Calculated properties

According to DFT-r2SCAN, MoNi2Ga (P4/mmm) has a cell volume (Z = 1) of 49.47 Å³. According to DFT-r2SCAN, Na2Sr2CaSnO6 (Fddd) has a cell volume of 1342 Å³, a number of formula units Z of 8 and a volume per atom of 13.98 Å³. According to PET-MAD-S 1.6 (machine-learned potential), In3P2Sb (F222) has a cell volume (24 atoms) of 685.5 Å³. At the DFT-PBEsol level, ordered W0.5Mo0.5N (Imm2) shows a cell volume of 158.1 Å³ and a number of atoms in the cell of 16. At the DFT-r2SCAN level, Hf6HgBi2 (P-62m) shows a cell volume (9 atoms) of 203.5 Å³. At the DFT-r2SCAN level, CsB3Se5 (P2_1/c) shows a cell volume of 844.2 Å³ and a number of formula units Z of 4. According to MACE-MPA-0 (machine-learned potential), tungsten diphosphide (WP2) (Cmc2_1) has a cell volume (Z = 4) of 175.2 Å³. At the DFT-HSE06 level, ordered ZnSe0.4Te0.6 (Imm2) shows a cell volume of 531.3 Å³ and a number of atoms in the cell of 20. At the r2SCAN+U level, monazite cerium phosphate shows a cell volume (Z = 4) of 302.9 Å³. According to r2SCAN+rVV10, lead squarate (PbC4O4) (C2/m) has a cell volume of 232.4 Å³ and a number of formula units Z of 2. At the r2SCAN+rVV10 level, GdO(NO2) (Aem2) shows a cell volume (20 atoms) of 259.2 Å³. According to r2SCAN+rVV10, NaLa5Mg4W4O24 (Cm) has a cell volume (76 atoms) of 956.8 Å³.